1. Hf2Si3C5 (space group P3m1, no. 156): PET-OMAD-S+D3(BJ) (machine-learned potential) unit cell volume 122.2 Å³, number of formula units Z 1
2. Fr2AmO2F4 (space group C2/m): DFT-r2SCAN cell volume (Z = 2) 383.4 Å³
3. nickel (space group R-3m, no. 166): DFT-PBEsol unit cell volume (hexagonal axes) 93.63 Å³, number of atoms in the cell 9, volume per atom 10.40 Å³
4. SrIr4B4 (space group P42/n, no. 86): DFT-r2SCAN volume of the conventional unit cell (Z = 2) 234.4 Å³, volume per atom 13.02 Å³
5. CuAu2F8 (space group P-1, no. 2): r2SCAN+U+rVV10 cell volume V 145.0 Å³, number of atoms in the cell 11, volume per atom 13.18 Å³
6. GaCl2F (space group P-1, no. 2): r2SCAN+rVV10 unit cell volume 330.1 Å³, number of atoms in the cell 16, volume per atom 20.63 Å³
7. Cu2Ta4O11 (space group P2/c, no. 13): r2SCAN+U cell volume (Z = 4) 833.7 Å³
8. Pb4Zn2N2AsP (space group Pm): DFT-r2SCAN volume of the conventional unit cell (10 atoms) 230.7 Å³
9. Ba4CuAlSb4 (space group I222, no. 23): r2SCAN+rVV10 conventional cell volume 707.2 Å³, number of formula units Z 2, volume per atom 35.36 Å³
10. Sc3MgGa2 (space group P4/mmm, no. 123): DFT-r2SCAN conventional cell volume 119.8 Å³, number of atoms in the cell 6
11. Ba3In4Sn2 (space group C2/m, no. 12): DFT-r2SCAN unit cell volume 638.1 Å³, number of atoms in the cell 18
12. BaZrO2 (space group P4mm, no. 99): DFT-r2SCAN unit cell volume (72 atoms) 1430 Å³, volume per atom 19.86 Å³
13. tetragonal rubidium hexabromotellurate (space group I4/m, no. 87): r2SCAN+rVV10 cell volume 613.4 Å³, number of formula units Z 2
14. Sc2TaNbAg4 (space group Pmm2, no. 25): DFT (LDA) volume of the unit cell 136.2 Å³, number of atoms in the cell 8
15. aluminum (space group P-62m, no. 189): DFT-r2SCAN volume of the unit cell (9 atoms) 146.2 Å³, volume per atom 16.24 Å³
16. C14H13NO (space group Pc): r2SCAN+rVV10 unit cell volume (58 atoms) 516.8 Å³